DFT results

At the PBEsol+DMFT at 600 K level, Cu<sub>4</sub>PdAl<sub>5</sub>O<sub>10</sub> in C2/m shows a magnetic-ion PDOS normalized to the total DOS at the poorer DMFT gap edge (0 when the gap is absent or determined by a wide band) of 0.00 %.
At the r2SCAN+DMFT at 600 K with a fixed double counting level, Pd2CoGe in I4/mmm (double counting: fixed, bands: r2scan, kelvin: 600) shows a magnetic-ion PDOS normalized to the total DOS at the poorer DMFT gap edge (0 when the gap is absent or determined by a wide band) of 0.00 %.
At the PBEsol+DMFT at 600 K with a fixed double counting level, CaFeAs<sub>2</sub> in P2<sub>1</sub>/m (double counting: fixed, bands: pbesol, kelvin: 600) shows a magnetic-ion PDOS normalized to the total DOS at the poorer DMFT gap edge (0 when the gap is absent or determined by a wide band) of 0.00 %.
According to PBEsol+DMFT at 600 K with a fixed double counting, VPd<sub>2</sub> in Immm (double counting: fixed, kelvin: 600) has a magnetic-ion PDOS normalized to the total DOS at the poorer DMFT gap edge (0 when the gap is absent or determined by a wide band) of 0.00 %.
According to PBEsol+DMFT at 600 K with a fixed double counting, Ho2Ta2C3 in C2/m (remark: 4f levels left out) has a magnetic-ion PDOS normalized to the total DOS at the poorer DMFT gap edge (0 when the gap is absent or determined by a wide band) of 0.00 %.
According to r2SCAN+DMFT at 600 K with a fixed double counting, Li<sub>23</sub>PdTe<sub>12</sub> in P-4m2 (double counting: fixed, bands: r2scan, kelvin: 600) has a magnetic-ion PDOS normalized to the total DOS at the poorer DMFT gap edge (0 when the gap is absent or determined by a wide band) of 0.00 %.
At the PBEsol+DMFT at 600 K with a fixed double counting level, FeSi-type MnSi (double counting: fixed, bands: pbesol, kelvin: 600) shows a magnetic-ion PDOS normalized to the total DOS at the poorer DMFT gap edge (0 when the gap is absent or determined by a wide band) of 0.00 %.
According to r2SCAN+DMFT at 600 K with a fixed double counting, NiRhTe<sub>4</sub> in P2<sub>1</sub>/c (double counting: fixed, bands: r2scan, kelvin: 600) has a magnetic-ion PDOS normalized to the total DOS at the poorer DMFT gap edge (0 when the gap is absent or determined by a wide band) of 0.00 %.
According to PBEsol+DMFT at 600 K with a fixed double counting, Ga<sub>2</sub>Ti<sub>5</sub>N<sub>3</sub> in R-3m has a magnetic-ion PDOS normalized to the total DOS at the poorer DMFT gap edge (0 when the gap is absent or determined by a wide band) of 0.00 %.
According to r2SCAN+DMFT at 600 K, zeta-Mn2N in Pbcn (double counting: following, kelvin: 600) has a magnetic-ion PDOS normalized to the total DOS at the poorer DMFT gap edge (0 when the gap is absent or determined by a wide band) of 0.00 %.
At the r2SCAN+DMFT at 600 K with a fixed double counting level, KV<sub>5</sub>Te<sub>8</sub> in C2/m shows a magnetic-ion PDOS normalized to the total DOS at the poorer DMFT gap edge (0 when the gap is absent or determined by a wide band) of 0.00 %.
According to PBEsol+DMFT at 600 K with J = 0.32 eV and a fixed double counting, V<sub>4</sub>BS<sub>8</sub> in F-43m (j: 0.32, double counting: fixed, bands: pbesol, kelvin: 600) has a magnetic-ion PDOS normalized to the total DOS at the poorer DMFT gap edge (0 when the gap is absent or determined by a wide band) of 0.00 %.